[r2SCAN meta-GGA] Ca2Zn10Al (Pnnm): unit-cell volume (Z = 2) = 461.0 Å³
[MACE-MPA-0+D3(BJ) (machine-learned potential)] InAlTe3 (Cmc21): volume of the conventional unit cell (Z = 4) = 630.4 Å³, volume per atom = 31.52 Å³
[B3LYP] CsHoZnTe3 (Cmcm): volume of the unit cell (24 atoms) = 945.6 Å³
[DFT (PBEsol)] Ga3Al2AsSb4 (Imm2): conventional cell volume = 552.1 Å³, number of atoms in the cell = 20
[r2SCAN meta-GGA] NaTlSe (F-43m): cell volume = 334.3 Å³, number of atoms in the cell = 12, volume per atom = 27.86 Å³
[DFT (PBEsol)] AlB2-type TiB2: cell volume V = 25.17 Å³, number of atoms in the cell = 3
[SevenNet-l3i5+D3(BJ) (machine-learned potential)] Bi2SeS2 (Pm): volume of the conventional unit cell = 261.8 Å³, number of formula units Z = 2, volume per atom = 26.18 Å³
[vdW-DF-cx] Rb3Ga2As2 (Immm): volume of the unit cell (Z = 2) = 443.7 Å³, volume per atom = 31.69 Å³
[PET-MAD-S 1.6 (machine-learned potential)] Zr12In2BiAs (Fm-3): unit cell volume = 1421 Å³, number of atoms in the cell = 64
[r2SCAN meta-GGA] SnO2 (P1): cell volume (12 atoms) = 329.8 Å³
[HSE06 hybrid DFT] CdCN2 (R-3m): unit cell volume (hexagonal axes) = 160.0 Å³, number of atoms in the cell = 12
[SevenNet-0 (machine-learned potential)] NaTaN2 (R-3m): volume of the conventional unit cell (hexagonal axes, 12 atoms) = 146.7 Å³
[r2SCAN meta-GGA] K2W(O2)4 (R-3c): volume of the conventional unit cell (hexagonal axes, Z = 18) = 2952 Å³
[HSE06 hybrid DFT] LiLaTiO4 (P4/nmm): unit-cell volume = 170.7 Å³, number of formula units Z = 2
[PBE+D3] Na3WO4Cl (P4/nmm) (remark: D3 may have made this false): unit cell volume (Z = 2) = 298.1 Å³
[r2SCAN meta-GGA] SrRh2Ga3 (P6/mmm): unit-cell volume = 109.1 Å³, number of atoms in the cell = 6
[MACE-MPA-0 (machine-learned potential)] Pd3Pt3GeSi2 (P-6): volume of the conventional unit cell = 135.4 Å³, number of formula units Z = 1, volume per atom = 15.05 Å³
[PET-OMat-S (machine-learned potential)] SnGeSeTe (P4mm): conventional cell volume = 114.9 Å³, number of atoms in the cell = 4, volume per atom = 28.72 Å³
[DFT-LDA] HfZr (P-6m2): volume of the conventional unit cell = 42.43 Å³, number of atoms in the cell = 2
[DFT (PBEsol)] CaMgMnO4 (Fmm2): unit-cell volume (Z = 4) = 301.2 Å³
[r2SCAN meta-GGA] Pm6CdIn5 (Immm): volume of the conventional unit cell (Z = 2) = 677.5 Å³
[PBE+U] RbFeS2O8 (P-3m1): cell volume = 192.0 Å³, number of formula units Z = 1
[r2SCAN meta-GGA] NbMo2Pt2Al6 (Cm): unit-cell volume (Z = 2) = 338.2 Å³
[r2SCANh] BaCuTe2 (P4/nmm): cell volume = 248.4 Å³, number of atoms in the cell = 8
[SevenNet-0 (machine-learned potential)] MoCu3Al6 (P3m1): unit cell volume (10 atoms) = 154.2 Å³, volume per atom = 15.42 Å³
[PET-OMat-S (machine-learned potential)] HfSi3O8 (Fmm2): unit cell volume = 993.7 Å³, number of formula units Z = 4
[PBE+D3(BJ)] BiSb3Te6 (R3m): unit-cell volume (hexagonal axes) = 959.8 Å³, number of formula units Z = 3
[r2SCAN meta-GGA] MgHfZrPd (P4mm): unit cell volume (Z = 1) = 79.69 Å³
[SevenNet-0 (machine-learned potential)] Zn2SSe (R-3m): cell volume (hexagonal axes) = 432.2 Å³, number of formula units Z = 6, volume per atom = 18.01 Å³
[DFT-LDA] InGa3NP2As (Pmm2): unit cell volume (8 atoms) = 152.1 Å³
[HSE06 hybrid DFT] calcite (CaCO3): conventional cell volume (hexagonal axes) = 372.0 Å³, number of formula units Z = 6
[HSE06 hybrid DFT] B1 InP: cell volume V (Z = 4) = 164.5 Å³